Task: estimate the r2SCAN meta-GGA result for C2 Ga1 Zr4 (space group Cmcm).
Answer: RMS Fermi speed 0.40 ×10⁶ m/s, logarithmic average phonon frequency ω$_{log}$ 25 meV, λ-weighted rms phonon frequency √⟨ω²⟩ 35 meV, λ⟨ω²⟩ 450 meV², phonon energy at 50% of the integrated e-ph coupling strength λ 23 meV and high-energy cut-off of the phonon spectrum 69 meV

Task: estimate the r2SCAN meta-GGA result for DyPt2Si (space group Pnma).
Answer: RMS Fermi speed 0.37 ×10⁶ m/s, logarithmic average phonon frequency ω$_{log}$ 11 meV, λ-weighted rms phonon frequency √⟨ω²⟩ 18 meV, λ⟨ω²⟩ 150 meV², phonon energy at 50% of the integrated e-ph coupling strength λ 9.7 meV and high-energy cut-off of the phonon spectrum 45 meV